{"formula": "Mg6Ag5Al", "sg": "Immm", "xc": "r²SCAN", "absorption of a small sphere in water (400 to 700 nm) [μm²/μm³]": 9.3, "absorption of a small sphere in water (700 to 1350 nm) [μm²/μm³]": 3.2}
{"formula": "WCu3Al2", "sg": "P63/mmc", "xc": "AM05", "density of states within about 0.4 eV of the Fermi level [states/eV per atom]": 0.454}